{"formula": "Pt4Ag", "sg": "C2/m", "xc": "OFR2", "unit cell volume [Å³]": 153.5, "number of formula units Z": 2, "volume per atom [Å³]": 15.35}
{"formula": "Pd4Au5", "sg": "C2/m, #12", "xc": "DFT-PBEsol", "remark": "doubtful: two programs disagree under PBEsol", "unit cell volume [Å³]": 288.9, "number of formula units Z": 2, "volume per atom [Å³]": 16.05}
{"formula": "CsMnFeCl6", "sg": "P312, #149", "xc": "r²SCAN+U+rVV10", "unit cell volume (9 atoms) [Å³]": 274.1}
{"formula": "Sr8Al12SbO24I", "sg": "P-43m, #215", "xc": "DFT-r2SCAN", "unit cell volume [Å³]": 840.9, "number of formula units Z": 1}
{"formula": "KCuS", "sg": "P4/nmm, #129", "xc": "DFT-r2SCAN", "unit cell volume [Å³]": 121.9, "number of formula units Z": 2}
{"formula": "SrCdSi", "sg": "I-4m2", "xc": "HSE12s", "unit cell volume (12 atoms) [Å³]": 323.7}
{"formula": "Mg4Cl5F3", "sg": "P-43m, #215", "xc": "DFT-r2SCAN", "unit cell volume (Z = 1) [Å³]": 202.8}
{"formula": "C18H18Cl2F4N2Pd", "sg": "P-1", "xc": "r²SCAN+rVV10", "unit cell volume [Å³]": 463.0, "number of atoms in the cell": 45}
{"formula": "GaTaO4", "sg": "Cmc21", "xc": "SevenNet-l3i5 (machine-learned potential)", "unit cell volume [Å³]": 309.6, "number of formula units Z": 4, "volume per atom [Å³]": 12.90}
{"formula": "magnesium selenate", "sg": "Pmn21, #31", "xc": "PET-OMAD-S (machine-learned potential)", "unit cell volume (12 atoms) [Å³]": 142.2, "volume per atom [Å³]": 11.85}
{"formula": "ZrFe2Zn20", "sg": "Fd-3m, #227", "xc": "r²SCAN-L", "unit cell volume (Z = 8) [Å³]": 2645}
{"formula": "Al3BO6", "sg": "P21/m, #11", "xc": "DFT-r2SCAN", "unit cell volume (60 atoms) [Å³]": 613.8, "volume per atom [Å³]": 10.23}